tetragonal Sr2MgGa3Ge4 [#115]
functional: r2SCAN
electronic DOS at the Fermi energy: 0.26 per eV per atom